KNa4Cl5 (P63/mmc) | r2SCAN+rVV10 | unit-cell volume: 462.6 Å³ | number of atoms in the cell: 20
Ag5Sr (F-43m, no. 216) | r2SCAN+D3(BJ)+SOC | unit cell volume (Z = 4): 487.5 Å³
Ag4Ga3 (Fmm2) | DFT (r2SCAN) | volume of the conventional unit cell (28 atoms): 483.1 Å³ | volume per atom: 17.25 Å³
MgNi (Cmcm, no. 63) | DFT (r2SCAN) | cell volume V (Z = 4): 123.8 Å³
GeO7SiY2 (Cm, no. 8) | DFT (PBE) | unit cell volume (Z = 2): 305.4 Å³ | volume per atom: 13.88 Å³
Al3BN4 (R3m) | DFT (r2SCAN) | cell volume (hexagonal axes): 224.2 Å³ | number of formula units Z: 3
F6GaSnTl (P3, no. 143) | DFT (LDA) | cell volume: 127.4 Å³ | number of formula units Z: 1
Pt2YZn2 (I4/mmm, no. 139) | DFT (r2SCAN) | volume of the conventional unit cell (10 atoms): 180.5 Å³
CoNbSi (P-62m, no. 189) | MACE-MPA-0 (machine-learned potential) | conventional cell volume (9 atoms): 121.0 Å³ | volume per atom: 13.44 Å³
USb (Fm-3m) | DFT (r2SCAN) | unit-cell volume: 258.7 Å³ | number of atoms in the cell: 8
Cl6LiThTl (P-31c, no. 163) | r2SCAN+rVV10 | unit cell volume (Z = 2): 545.8 Å³ | volume per atom: 30.32 Å³
BaMg2TeS2 (Immm) | DFT (PBEsol) | unit cell volume (12 atoms): 306.8 Å³
Mo3Pb (Pm-3n, no. 223) | hybrid DFT (HSE06) | conventional cell volume (Z = 2): 134.3 Å³
AgO2Rh (P6_3/mmc, no. 194) | r2SCAN+U+rVV10 | unit-cell volume: 100.7 Å³ | number of formula units Z: 2 | volume per atom: 12.59 Å³
antifluorite Rb2S (Fm-3m) | RPBE | unit cell volume: 515.6 Å³ | number of formula units Z: 4 | volume per atom: 42.97 Å³
B2 YIr (Pm-3m) | DFT (PBEsol) | unit cell volume: 38.74 Å³ | number of atoms in the cell: 2
Ti5W3In2 (Cmmm) | DFT (r2SCAN) | unit-cell volume (40 atoms): 684.4 Å³
AgCrSrTe3 (P2_1/m, no. 11) | DFT (PBEsol) | unit cell volume: 311.8 Å³ | number of atoms in the cell: 12
Co2EuP2 (I4/mmm, no. 139) | DFT (r2SCAN) (remark: doubtful: it relaxed to a cell whose proportions differ from the given one's by over 8%) | unit cell volume (10 atoms): 154.3 Å³ | volume per atom: 15.43 Å³
HfNbZn6 (P4/mmm, no. 123) | HSE12s | volume of the conventional unit cell (Z = 1): 127.6 Å³ | volume per atom: 15.95 Å³
AlO6Sc2Ti (P4/mmm, no. 123) | SevenNet-l3i5 (machine-learned potential) | unit cell volume (10 atoms): 105.7 Å³ | volume per atom: 10.57 Å³
NaFeO2 (R3) | DFT (r2SCAN) | volume of the conventional unit cell (hexagonal axes, 36 atoms): 568.4 Å³
NbC (niobium monocarbide) (P6_3/mmc, no. 194) | DFT (PBEsol) | unit cell volume: 43.87 Å³ | number of atoms in the cell: 4 | volume per atom: 10.97 Å³
AlInO4Zn (Cmcm, no. 63) | r2SCANh | volume of the unit cell (Z = 4): 319.8 Å³